DFT results

Q: What does r2SCAN give for Rh₃ZnAl₂ intermetallic in P3̄m1, #164?
A: The unit-cell volume is 79.14 Å³, the number of atoms in the cell is 6 and the volume per atom is 13.19 Å³.

Q: What does r2SCAN give for Ta₇Pt₆ intermetallic in R3̄m, #166?
A: The unit-cell volume (hexagonal axes) is 652.6 Å³ and the number of atoms in the cell is 39.

Task: estimate the PBEsol result for HfGe3O8 in Amm2.
Answer: unit-cell volume (24 atoms) 248.6 Å³

Task: estimate the r2SCAN result for Li₂EuGeS₄ in I4̄2m, #121.
Answer: unit-cell volume 328.8 Å³ and number of atoms in the cell 16

Task: estimate the SevenNet-0 (machine-learned potential) result for Cd₃SeTe₂ in I4̄m2, #119.
Answer: unit-cell volume (12 atoms) 410.5 Å³

Q: What does SevenNet-l3i5 (machine-learned potential) give for SnSi3 in P-4m2?
A: The unit-cell volume is 95.84 Å³ and the number of atoms in the cell is 4.

Q: What does MACE-MPA-0 (machine-learned potential) give for HfTiTa2Si4 in Pmmm?
A: The unit-cell volume is 126.6 Å³, the number of formula units Z is 1 and the volume per atom is 15.83 Å³.

Task: estimate the r2SCAN result for potassium hexafluorostannate in P4₂/mnm, #136.
Answer: unit-cell volume (Z = 2) 342.2 Å³

Task: estimate the r²SCAN+rVV10 result for WCo2Ni in P4/mmm.
Answer: unit-cell volume 45.12 Å³ and number of formula units Z 1

Q: What does PBEsol give for double perovskite Ba₂MgMoO₆?
A: The unit-cell volume is 521.4 Å³, the number of atoms in the cell is 40 and the volume per atom is 13.04 Å³.

Task: estimate the r²SCAN+SOC result for Ta₁₂RhAuSb₂ (tantalum rhodium gold antimonide) in Pmm2, #25.
Answer: unit-cell volume 285.2 Å³ and number of atoms in the cell 16

Q: What does PET-OMAD-S (machine-learned potential) give for LuSi₂NbO₈ in I4̄m2, #119?
A: The unit-cell volume (24 atoms) is 260.7 Å³.